Y2Fe14B (P42/mnm) by MS2 => unit cell volume (Z = 4) 884.7 Å³, volume per atom 13.01 Å³
rock-salt ScAs (Fm-3m) by DFT-PBEsol => volume of the unit cell 158.9 Å³, number of atoms in the cell 8, volume per atom 19.86 Å³
In2Al4N5Sb (P3m1) by rev-vdW-DF2 => unit cell volume 174.0 Å³, number of formula units Z 1
Ca2Au4Ga3Sn (P-4m2) by DFT-r2SCAN => cell volume V (10 atoms) 212.2 Å³
PbSnZn2S4 (R3m) by SevenNet-l3i5 (machine-learned potential) (remark: doubtful: it relaxed to a cell whose proportions differ from the given one's by over 8%) => volume of the conventional unit cell (hexagonal axes, Z = 3) 600.7 Å³
boron phosphide (P63/mmc) by PET-OMat-S (machine-learned potential) => unit cell volume 41.50 Å³, number of formula units Z 2
ordered PtGe0.5Si0.5 (Pmn21) by PET-OMat-S (machine-learned potential) => conventional cell volume (8 atoms) 128.5 Å³
zirconium orthosilicate (F-43m) by RPBE => unit cell volume (Z = 4) 578.9 Å³
In3PAs2 (Imm2) by DFT-r2SCAN => unit-cell volume (Z = 2) 330.5 Å³
Y2MnSn2 (C2/m) by DFT-r2SCAN => unit cell volume 499.4 Å³, number of formula units Z 4
Cu2CdGeTe2Se2 (Fmm2) by DFT-HSE06 => volume of the conventional unit cell 834.6 Å³, number of formula units Z 4, volume per atom 26.08 Å³
AlInSb2 (P3m1) by DFT-PBEsol => unit cell volume 348.3 Å³, number of formula units Z 3
Zn3TlFeO6 (R3m) by DFT-PBEsol => volume of the conventional unit cell (hexagonal axes) 394.5 Å³, number of formula units Z 3, volume per atom 11.95 Å³
C5H8Se3 (C2/c) by r²SCAN+D3(BJ) => volume of the unit cell 824.0 Å³, number of atoms in the cell 64
CuTaO3 (C2/m) by DFT-HSE06 => unit cell volume 565.2 Å³, number of formula units Z 8
SrAu2 (Fd-3m) by DFT-r2SCAN => volume of the conventional unit cell (24 atoms) 553.3 Å³
Zr8O8TeSe7 (R3) by r²SCANh => conventional cell volume (hexagonal axes, Z = 3) 1210 Å³
HgTiS2 (R-3m) by r²SCAN+rVV10 => volume of the unit cell (hexagonal axes, Z = 3) 262.3 Å³
La15GdO24 (C2) by DFT-r2SCAN => unit cell volume 1459 Å³, number of formula units Z 2
Zr2AgAl (Cmmm) by HSE03 => conventional cell volume 155.4 Å³, number of atoms in the cell 8, volume per atom 19.43 Å³
NH4Ni(HCO2)Cl2 (C2/c) by r²SCAN+U+rVV10 => volume of the unit cell 542.9 Å³, number of formula units Z 4
Tl3Pr2TbS6 (C2/m) by r²SCAN+rVV10 => unit cell volume (Z = 2) 657.1 Å³
Bi2GeTe4 (R-3m) by rev-vdW-DF2 => cell volume (hexagonal axes) 682.9 Å³, number of atoms in the cell 21, volume per atom 32.52 Å³
TaMo2 (I4/mmm) by DFT-PBE => unit cell volume 99.40 Å³, number of formula units Z 2
IrPtCu6 (P-6m2) by PET-OMat-S (machine-learned potential) => unit cell volume 101.9 Å³, number of formula units Z 1
In2AlPAs2 (Pm) by MACE-MPA-0 (machine-learned potential) => unit cell volume (Z = 2) 315.9 Å³, volume per atom 26.32 Å³
BaCdO2 (P3121) by DFT-r2SCAN => unit-cell volume (12 atoms) 235.2 Å³, volume per atom 19.60 Å³
MnNiCl4 (P4/nbm) by DFT-PBEsol => conventional cell volume 228.7 Å³, number of formula units Z 2
Cu2HgSnSeS2Te (Cm) by BEEF-vdW => cell volume V (16 atoms) 412.6 Å³, volume per atom 25.79 Å³
TaWS4 (Pmma) by HSE06+D3(BJ) => unit cell volume (12 atoms) 210.1 Å³
LaPt6B2 (P6/mmm) by DFT-r2SCAN => conventional cell volume 151.9 Å³, number of formula units Z 1
Cd6S5Se (P3m1) by MACE-MPA-0 (machine-learned potential) => volume of the unit cell (12 atoms) 323.2 Å³